DFT results

Calculations on LaYO2Te in I4mm with HSE06 yield an elastic stiffness coefficient c44 of 13.79 GPa, a Voigt-Reuss-Hill Poisson ratio ν_VRH of 0.315, a longitudinal acoustic velocity (polycrystalline average) of 4.424 km s⁻¹, a transverse acoustic velocity v_T in polycrystalline form of 2.298 km s⁻¹ and a Θ_D (elastic) of 279.0 K.

Calculations on RbYBiH in R3m with PET-OMAD-S (machine-learned potential) yield an elastic stiffness coefficient c44 of 6.42 GPa, a Voigt-Reuss-Hill Poisson ratio ν_VRH of 0.287, a longitudinal acoustic velocity (polycrystalline average) of 2.392 km s⁻¹, a transverse acoustic velocity v_T in polycrystalline form of 1.308 km s⁻¹ and a Θ_D (elastic) of 131.3 K.